Computed values

crystal & space group & case & theory & remark & energy of formation [eV/atom] & experiment \\
\hline
Y-Mg-Pd compound Y3Mg4Pd4 & Immm & - & r2SCAN & - & -0.6 & - \\
Cu2As2SeS & P2_1/c & superlattice period 2 + 2 & r2SCAN & - & -0.2 & - \\
HfSi2GeO8 & Cmm2 & - & SCAN & doubtful: it includes the strain energy of another functional's geometry & -2.8 & - \\
potassium lead aluminum chloride KPbAlCl6 & P312 & - & r2SCAN+rVV10 & - & -1.8 & - \\
V-Mn-Fe compound V2MnFe & P4/mmm & - & r2SCAN & - & -0.2 & - \\
HfTa4C5 & I4/m & - & HSE06 & doubtful: it includes the strain energy of another functional's geometry & -0.8 & - \\
C18H28CoN6O12 & P-1 & - & r2SCAN+rVV10 & - & -0.5 & - \\
barium lutetium oxide Ba2Lu2O5 & Ima2 & - & PBEsol & - & -3.2 & - \\
strontium nickel oxide Sr3NiO4 & I4/mmm & - & r2SCAN+U & - & -2.4 & - \\
Pt-Au-Ga compound PtAuGa & Imm2 & - & r2SCAN & - & -0.4 & - \\
MgGeSe3 & Pm & - & r2SCAN+rVV10 & - & -0.7 & - \\
Sc-Pt-Al compound Sc6PtAl5 & Cmmm & - & r2SCAN & - & -0.6 & - \\
lanthanum scandium niobium sulfide LaSc2NbS6 & P2_1/c & - & r2SCAN+rVV10 & - & -2.1 & - \\
Ba6Zn6HfS14 & I4/mcm & - & r2SCAN & - & -1.7 & - \\
Gd-Tm-In compound GdTmIn & P6_3/mmc & - & r2SCAN & - & -0.4 & - \\
niobium germanide Nb10Ge7 & P-31m & - & optB86b-vdW & doubtful: it includes the strain energy of another functional's geometry & -0.5 & - \\
strontium niobium molybdenum oxide Sr3Nb2MoO9 & P-3m1 & - & r2SCAN+U & - & -3.1 & - \\
Ba-Au-Pb compound Ba2Au3Pb & Pmm2 & - & PBEsol+D3(BJ) & - & -0.6 & - \\
lanthanum palladium germanide LaPdGe3 & P2/m & - & r2SCAN & - & -0.7 & - \\
yttrium indium selenide YIn3Se4 & R-3m & - & r2SCAN+rVV10 & - & -1.0 & - \\
potassium lithium gold arsenide KLiAuAs & R3m & - & r2SCAN & - & -0.6 & - \\
Pa2SCl8 & C2/m & - & r2SCAN+rVV10 & - & -2.1 & - \\
niobium tungsten sulfide NbWS5 & P1 & - & r2SCAN+rVV10 & - & -0.9 & - \\
beryllium hafnium fluoride Be2HfF8 & P4/nnc & - & r2SCAN & - & -3.7 & - \\
UNbC2 & R-3m & - & r2SCAN & - & -0.5 & - \\
lithium magnesium mercury antimonide LiMgHgSb & F-43m & - & PBEsol & - & -0.4 & - \\
V2MoRu & Fm-3m & - & r2SCAN & - & -0.3 & - \\
zirconium tungsten molybdenum nitride ZrWMoN2 & Cc & - & MACE-MPA-0 (machine-learned potential) & - & -0.7 & - \\
strontium nickel germanide Sr2Ni5Ge4 & C2/m & - & r2SCAN & - & -0.5 & - \\
lead(IV) oxide (PbO2) & I4_1/amd & - & PBEsol & - & -0.9 & PbO2 (tetragonal, P42/mnm): formation enthalpy -277.4 kJ/mol (298 K) \\
LaAuSn & P63mc & - & r2SCAN & - & -1.0 & - \\
zinc nitride Zn4N & Pm-3m & - & LDA & doubtful: it includes the strain energy of another functional's geometry & 0.3 & - \\